Computed values

MgFe3Pd12 (P4/mmm) / r²SCAN + SOC / magnetic anisotropy constant: -0.16 MJ/m³ / magnetic anisotropy energy: -0.076 meV per magnetic atom / spin magnetisation: 0.67 T
LaFe2Ni3 (P6/mmm) / r²SCAN + SOC / magnetic anisotropy constant: -3.62 MJ/m³ / magnetic anisotropy energy: -0.40 meV per magnetic atom / spin magnetisation: 0.93 T
ZrTaMn2Ir2Al2 (P-4m2) / r²SCAN + SOC / magnetic anisotropy constant: -5.81 MJ/m³ / magnetic anisotropy energy: -2.2 meV per magnetic atom
Ni2FeGe (P4/mmm) / r²SCAN + SOC / magnetic anisotropy constant: 1.38 MJ/m³ / magnetic anisotropy energy: 0.40 meV per magnetic atom
LaMnInS3 (P21/m) / r²SCAN + SOC / magnetic anisotropy constant: 0.064 MJ/m³ / magnetic anisotropy energy: 0.059 meV per magnetic atom
ScMn2GeC (Cmcm) / r²SCAN + SOC / magnetic anisotropy constant: 0.97 MJ/m³ / magnetic anisotropy energy: 0.21 meV per magnetic atom
MnPt3Zn4 (I4/mmm) / r²SCAN + SOC / magnetic anisotropy constant: -2.82 MJ/m³ / magnetic anisotropy energy: -2.0 meV per magnetic atom / spin magnetisation: 0.39 T
LaCoRhSn2 (P4/nmm) / r²SCAN + SOC / magnetic anisotropy constant: -0.64 MJ/m³ / magnetic anisotropy energy: -0.42 meV per magnetic atom
Cr5SiB2 (I4/mcm) / r²SCAN + SOC / magnetic anisotropy constant: -0.74 MJ/m³ / magnetic anisotropy energy: -0.077 meV per magnetic atom
CaRhAsO6 (P-31c) / r²SCAN + SOC / magnetic anisotropy constant: -2.82 MJ/m³ / magnetic anisotropy energy: -1.9 meV per magnetic atom / spin magnetisation: 0.21 T
CrCo3Ni (P-1) / r²SCAN + SOC / magnetic anisotropy constant: 0.88 MJ/m³ / magnetic anisotropy energy: 0.060 meV per magnetic atom / magnetic anisotropy field: 4.1 T / magnetic hardness parameter: 1.96 / bound on the energy product: 57 kJ/m³ / spin magnetisation: 0.53 T
Y166 (YMn6Sn6) (P6/mmm) / r²SCAN + SOC / magnetic anisotropy constant: -0.76 MJ/m³ / magnetic anisotropy energy: -0.20 meV per magnetic atom / spin magnetisation: 0.95 T
FePd5Au6 (Immm) / r²SCAN + SOC / magnetic anisotropy constant: 0.29 MJ/m³ / magnetic anisotropy energy: 0.35 meV per magnetic atom / magnetic anisotropy field: 3.0 T / magnetic hardness parameter: 2.44 / bound on the energy product: 12 kJ/m³ / spin magnetisation: 0.25 T
Co2Rh5Pt5 (C2/m) / r²SCAN + SOC / magnetic anisotropy constant: 0.94 MJ/m³ / magnetic anisotropy energy: 0.50 meV per magnetic atom / magnetic anisotropy field: 3.8 T / magnetic hardness parameter: 1.75 / bound on the energy product: 77 kJ/m³ / spin magnetisation: 0.62 T
Zr2CrB6 (P6/mmm) / r²SCAN + SOC / magnetic anisotropy constant: -0.32 MJ/m³ / magnetic anisotropy energy: -0.17 meV per magnetic atom / spin magnetisation: 0.30 T
VNi2Pd (I4/mmm) / r²SCAN + SOC / magnetic anisotropy constant: 0.10 MJ/m³ / magnetic anisotropy energy: 0.031 meV per magnetic atom
Fe2CoPt4Cu (P4mm) / r²SCAN + SOC / magnetic anisotropy constant: 6.50 MJ/m³ / magnetic anisotropy energy: 1.5 meV per magnetic atom / magnetic anisotropy field: 16 T / magnetic hardness parameter: 2.73 / bound on the energy product: 219 kJ/m³ / spin magnetisation: 1.05 T
Hf2VNi9 (P4/mmm) / r²SCAN + SOC / magnetic anisotropy constant: -0.13 MJ/m³ / magnetic anisotropy energy: -0.12 meV per magnetic atom / spin magnetisation: 0.11 T
Mn(SO4)F (P-1) / r²SCAN + SOC / magnetic anisotropy constant: 0.40 MJ/m³ / magnetic anisotropy energy: 0.21 meV per magnetic atom / magnetic anisotropy field: 1.8 T / magnetic hardness parameter: 1.30 / bound on the energy product: 59 kJ/m³ / spin magnetisation: 0.54 T
V2Rh3Ge (Cmmm) / r²SCAN + SOC / magnetic anisotropy constant: 0.16 MJ/m³ / magnetic anisotropy energy: 0.042 meV per magnetic atom / spin magnetisation: 0.11 T
CsFeCr2O8 (C2/m) / r²SCAN + SOC / magnetic anisotropy constant: 0.028 MJ/m³ / magnetic anisotropy energy: 0.036 meV per magnetic atom
HfCo2Zn (Fm-3m) / r²SCAN + SOC / magnetic anisotropy constant: 2.41 MJ/m³ / magnetic anisotropy energy: 0.41 meV per magnetic atom
Mo2FePt (P4/mmm) / r²SCAN + SOC / magnetic anisotropy constant: -0.82 MJ/m³ / magnetic anisotropy energy: -0.29 meV per magnetic atom
Ca2TiPd3As4 (P-4m2) / r²SCAN + SOC / magnetic anisotropy constant: -0.018 MJ/m³ / magnetic anisotropy energy: -0.022 meV per magnetic atom
LaMnCoP2 (I-4m2) / r²SCAN + SOC / magnetic anisotropy constant: 0.67 MJ/m³
Ni4Ir2GaSi (P-4m2) / r²SCAN + SOC / magnetic anisotropy constant: 2.63 MJ/m³ / magnetic anisotropy energy: 0.79 meV per magnetic atom / magnetic anisotropy field: 20 T / magnetic hardness parameter: 5.53 / bound on the energy product: 21 kJ/m³ / spin magnetisation: 0.33 T
CrTa2Se6 (C2/m) / r²SCAN + SOC / magnetic anisotropy constant: 0.37 MJ/m³ / magnetic anisotropy energy: 0.47 meV per magnetic atom / spin magnetisation: 0.15 T
FeNi7Pd2 (P2/m) / r²SCAN + SOC / magnetic anisotropy constant: 0.83 MJ/m³ / magnetic anisotropy energy: 0.075 meV per magnetic atom / magnetic anisotropy field: 2.4 T / magnetic hardness parameter: 1.18 / bound on the energy product: 149 kJ/m³ / spin magnetisation: 0.86 T
Nb6WFe (I4/mmm) / r²SCAN + SOC / magnetic anisotropy constant: -1.97 MJ/m³ / magnetic anisotropy energy: -1.7 meV per magnetic atom
ScCoRuAl (F-43m) / r²SCAN + SOC / magnetic anisotropy constant: 0.25 MJ/m³ / magnetic anisotropy energy: 0.090 meV per magnetic atom
D023 MnPd3 (I4/mmm) / r²SCAN + SOC / magnetic anisotropy constant: 0.43 MJ/m³ / magnetic anisotropy energy: 0.16 meV per magnetic atom
Hf3ZrMn2 (P4/mmm) / r²SCAN + SOC / magnetic anisotropy constant: 3.33 MJ/m³